Calculated properties

TiAlMoNi intermetallic (Cmm2) / SG4 (remark: doubtful: the cell and its end members may not have kept one structure) / energy relative to the composition-weighted average of Ti2MoNi and Al2MoNi in their P4/mmm forms: -3.872 meV atom⁻¹